DFT results

We ran PBEsol on Ga4AlAsSb4 (space group R3m) and found that its lowest ω<sub>opt</sub>(Γ) (< 0 if imaginary) is 33.19 1/cm, its average lattice thermal conductivity at room temperature is 17.10 W/(m K), its lattice thermal conductivity perpendicular to the c axis at room temperature is 18.38 W/(m K) and its directionally averaged lattice thermal conductivity at room temperature without isotope scattering is 17.39 W/(m K).
We ran PBEsol on InZnY<sub>2</sub> (space group P4/mmm) (ε_[001] = -1.2%, uniaxial) and found that its lowest ω<sub>opt</sub>(Γ) (< 0 if imaginary) is 104.5 1/cm.
When Cd4SSe3 (space group Pmn21) is calculated with PET-OMAD-S (machine-learned potential), the lowest ω<sub>opt</sub>(Γ) (< 0 if imaginary) is 31.58 1/cm.
When GaCuY<sub>2</sub> (space group Fm-3m) is calculated with r²SCAN, the lowest ω<sub>opt</sub>(Γ) (< 0 if imaginary) is 72.96 1/cm.
When titanium monoselenide (TiSe) (space group P6<sub>3</sub>/mmc) (ε_[0001] = +0.5%, uniaxial) is calculated with LDA, the lowest ω<sub>opt</sub>(Γ) (< 0 if imaginary) is 177.3 1/cm.
When tin ditelluride (SnTe<sub>2</sub>) (space group R-3m) (constrained to the ZrTe<sub>2</sub> lattice) is calculated with rVV10, the lowest ω<sub>opt</sub>(Γ) (< 0 if imaginary) is 20.02 1/cm.
We ran PBEsol on AlAgAu<sub>5</sub> (space group P4/mmm) and found that its lowest ω<sub>opt</sub>(Γ) (< 0 if imaginary) is 58.71 1/cm, its ab-plane electron-phonon resistivity at room temperature is 6.735 μΩ-cm, its ρ<sub>ph</sub>(300 K) along c is 7.630 μΩ-cm, its electron-phonon coupling strength λ is 0.348 and its 300 K electron mean free path is 15.17 nm.
We ran HSE06 on ordered LuCuSTe<sub>0.5</sub>Se<sub>0.5</sub> (space group Cm) and found that its lowest ω<sub>opt</sub>(Γ) (< 0 if imaginary) is 57.48 1/cm.
We ran MACE-MPA-0 (machine-learned potential) on Nb<sub>2</sub>V<sub>2</sub>Ge<sub>3</sub> (space group R-3m) and found that its lowest ω<sub>opt</sub>(Γ) (< 0 if imaginary) is 49.81 1/cm.
When WIn<sub>6</sub>O<sub>12</sub> (space group R-3) (ε_[0001] = -3.6%, uniaxial) is calculated with PBEsol, the lowest ω<sub>opt</sub>(Γ) (< 0 if imaginary) is 83.41 1/cm, the mean electronic dielectric constant ε<sub>∞</sub> is 5.421, the mean long-wavelength refractive index is 2.328 and the birefringence Δn (n<sub>e</sub> − n<sub>o</sub>) is -0.080.
When NbTaHfC<sub>3</sub> (space group Imm2) (under uniaxial strain of -1.5% in the [100] direction, other dimensions fixed) is calculated with r²SCAN, the lowest ω<sub>opt</sub>(Γ) (< 0 if imaginary) is 137.0 1/cm.
We ran r²SCAN on CdCu<sub>2</sub>GeTe<sub>4</sub> (space group I-42m) and found that its lowest ω<sub>opt</sub>(Γ) (< 0 if imaginary) is 43.92 1/cm.
When BiAlF6 (space group R-3) (on the lattice of BiGaF6) is calculated with r²SCAN, the lowest ω<sub>opt</sub>(Γ) (< 0 if imaginary) is 110.4 1/cm, the mean electronic dielectric constant ε<sub>∞</sub> is 2.347, the mean long-wavelength refractive index is 1.532 and the birefringence Δn (n<sub>e</sub> − n<sub>o</sub>) is 0.019.
We ran HSE06 on GaIrMg (space group I4mm) and found that its lowest ω<sub>opt</sub>(Γ) (< 0 if imaginary) is 172.4 1/cm.
We ran optPBE-vdW on AlWS<sub>4</sub> (space group Cmmm) (under +5.4% shear between [100] and [001]) and found that its lowest ω<sub>opt</sub>(Γ) (< 0 if imaginary) is -141.4 1/cm.
We ran PBEsol on D0a Cu<sub>3</sub>Ti (ε_[100] = -0.5%, uniaxial) and found that its lowest ω<sub>opt</sub>(Γ) (< 0 if imaginary) is 118.6 1/cm.
We ran PET-OMat-S (machine-learned potential) on Ca4Ir2TiPtN4 (space group Fmmm) and found that its lowest ω<sub>opt</sub>(Γ) (< 0 if imaginary) is 45.86 1/cm.
We ran PET-OMAD-S (machine-learned potential) on ordered Hf<sub>0.5</sub>Ti<sub>2.5</sub>MoGa<sub>2</sub> (space group C2/m) ((001)-plane biaxial strain: +2.4%) and found that its lowest ω<sub>opt</sub>(Γ) (< 0 if imaginary) is 61.04 1/cm.
We ran HSE06 on ordered In<sub>0.25</sub>Ga<sub>0.5</sub>Al<sub>0.25</sub>Sb<sub>0.5</sub>As<sub>0.5</sub> (space group Cm) (ε_[001] = -3%, uniaxial) and found that its lowest ω<sub>opt</sub>(Γ) (< 0 if imaginary) is 50.05 1/cm.
We ran PET-OMat-S (machine-learned potential) on NiMn<sub>3</sub> (space group Pm-3m) and found that its lowest ω<sub>opt</sub>(Γ) (< 0 if imaginary) is 172.8 1/cm.
When TlAsSe2 (space group #160) is calculated with MACE-MPA-0 (machine-learned potential), the lowest ω<sub>opt</sub>(Γ) (< 0 if imaginary) is 43.46 1/cm.
We ran r²SCAN on sodium hydrosulfide (NaHS) (space group P2<sub>1</sub>/m) (constrained to the NaHSe lattice) and found that its lowest ω<sub>opt</sub>(Γ) (< 0 if imaginary) is 78.52 1/cm.
We ran HSE06 on SnTi<sub>3</sub> (space group Pm-3m) ((001)-plane biaxial strain: +1.6%, cell clamped out of plane) and found that its lowest ω<sub>opt</sub>(Γ) (< 0 if imaginary) is 106.9 1/cm.
When TaRu5 (space group Cmmm) is calculated with PET-OMat-S (machine-learned potential), the lowest ω<sub>opt</sub>(Γ) (< 0 if imaginary) is 90.42 1/cm.